Simulation summary

ZrZn2Al [P4/mmm], (111) surface by DFT-r2SCAN -> surface energy 1.83 J/m²